Simulation summary

According to r2SCAN, Bi1 Ga2 S4 (#126) has an E_hull of 0.0 meV per atom, an atomisation energy per atom of 3.54 eV per atom, a mass per unit volume of 4.53 g/cm3 and a heat of formation with spin-orbit effects included of -0.685 eV per atom.